{"compound": "NaCoGaF6", "space_group": "#163", "method": "r²SCAN+U", "energy separation to the next valence band of the same spin [eV]": 0.00, "magnitude of the VBM offset between spin channels [eV]": 0.88}
{"compound": "Sr2CaGa2Ge2", "space_group": "Immm", "method": "DFT-r2SCAN", "elastic modulus c11 [GPa]": 120, "elastic modulus c12 [GPa]": 17.0, "elastic modulus c13 [GPa]": 22.3, "elastic modulus c22 [GPa]": 83.0, "elastic modulus c23 [GPa]": 21.8, "elastic modulus c33 [GPa]": 92.7}
{"compound": "indium disilicate", "space_group": "#12", "system": "interstitial O", "method": "DFT-HSE06", "(0/+1) charge transition level above the VBM [eV]": 1.63, "(0/+1) charge transition level below the CBM [eV]": 3.08, "(−2/0) charge transition level above the VBM [eV]": 2.87, "(−2/0) charge transition level below the CBM [eV]": 1.84}
{"compound": "Cu3Au-type MnPt3", "method": "DFT-r2SCAN", "pressure dependence ∂νi/∂P of the highest-frequency vibration [cm-1/GPa]": 2.3, "Grüneisen parameter of the highest-frequency mode": 2.53, "minimum Grüneisen coefficient of vibrational modes with wavenumbers of at least 50 cm-1": 2.5, "modulus of volume elasticity [GPa]": 227}